crystal, space group, theory, vacuum level difference across the freestanding monolayer [eV], surface isolated-layer electron affinity [eV]
CaF4In2, #139, rev-vdW-DF2, 0.00, 2.958